Calculated properties

Compound & Theory & Remark & Cahill-Pohl minimum thermal conductivity at 300 K [W/(m K)] & κ$_{min}$ (Cahill-Pohl, high-T limit) [W/(m K)] & Longitudinal speed of sound [km/s] & S-wave velocity [km/s] \\
\hline
amorphous In57Mg30Al13 oxide & r2SCAN+rVV10 & a learned potential made the glass & 1.0 & 1.2 & 5.50 & 2.85 \\
amorphous Ta$_{0.9}$Pb$_{0.1}$O$_{2.35}$ & r2SCAN+rVV10 & a learned potential made the glass & 0.67 & 0.71 & 3.62 & 2.00 \\
amorphous Si88Zr12 oxynitride with 46% N & r2SCAN+rVV10 & a learned potential made the glass & 1.3 & 1.7 & 7.70 & 4.39 \\
amorphous Hf$_{0.58}$Nb$_{0.2}$Y$_{0.12}$La$_{0.1}$O$_{1.99}$ & r2SCAN+rVV10 & a learned potential made the glass & 0.87 & 0.95 & 4.67 & 2.42 \\
amorphous Hf$_{0.38}$Zr$_{0.29}$La$_{0.21}$Al$_{0.12}$O$_{1.835}$ & r2SCAN+rVV10 & a learned potential made the glass & 0.90 & 1.0 & 4.96 & 2.56 \\
amorphous Si57Ba33Al10 oxynitride with 16% N & r2SCAN+rVV10 & a learned potential made the glass & 0.82 & 0.89 & 4.70 & 2.63 \\
amorphous Si–H (68 at.% Si and 32 at.% H, 1.885 g/cm3) & r2SCAN+rVV10 & a learned potential made the glass; the alloy has partly unmixed & 0.97 & 1.1 & 6.11 & 3.58 \\
amorphous Al45Si25Ge19La11 oxide & r2SCAN+rVV10 & a learned potential made the glass & 1.1 & 1.2 & 5.63 & 3.21 \\
amorphous Al52Si35Hf13 oxide & r2SCAN+rVV10 & a learned potential made the glass & 1.1 & 1.3 & 6.09 & 3.39 \\
amorphous Ge$_{34}$S$_{10}$Se$_{30}$Te$_{26}$ & r2SCAN+rVV10 & a learned potential made the glass; its conductivities tend to be high & 0.28 & 0.29 & 2.41 & 1.34 \\